DFT results

MgAu$_2$SnSSe$_3$ (space group Cm); optB88-vdW; conventional cell volume (16 atoms): 422.0 Å³; volume per atom: 26.37 Å³
Na$_2$AgAsO$_4$ (space group I-4); MACE-MPA-0 (machine-learned potential); conventional cell volume (16 atoms): 240.0 Å³
Ge$_9$Si$_7$ (space group Pm); Tersoff (force field); conventional cell volume: 343.0 Å³; number of formula units Z: 1
Ir$_3$ZnGa$_2$ (space group P4/mmm); N12; conventional cell volume: 82.03 Å³; number of formula units Z: 1
SnBiSbSe$_4$ (space group I-4m2); DFT (PBE); conventional cell volume: 407.1 Å³; number of formula units Z: 2; volume per atom: 29.08 Å³
Ti5Mo3 (space group P4/mmm); SevenNet-0 (machine-learned potential); conventional cell volume (8 atoms): 128.4 Å³; volume per atom: 16.04 Å³
CO$_2$ (space group C222$_1$); PET-OMat-S (machine-learned potential); conventional cell volume: 195.5 Å³; number of formula units Z: 8
In$_3$Sb$_2$ (space group P-3m1); DFT (PBEsol); conventional cell volume: 147.8 Å³; number of formula units Z: 1; volume per atom: 29.56 Å³
Rb$_2$K$_2$AuBr$_2$Cl (space group P2/m); DFT (r2SCAN); conventional cell volume: 302.9 Å³; number of atoms in the cell: 8; volume per atom: 37.86 Å³
In2S3 (space group P61); r2SCAN+rVV10; conventional cell volume: 770.7 Å³; number of formula units Z: 6
Sr$_2$ZnN$_2$ (space group I4/mmm); DFT (PBEsol); conventional cell volume (10 atoms): 186.1 Å³
Zr$_3$NiO (space group Cmcm); DFT (PBEsol); conventional cell volume: 312.2 Å³; number of atoms in the cell: 20; volume per atom: 15.61 Å³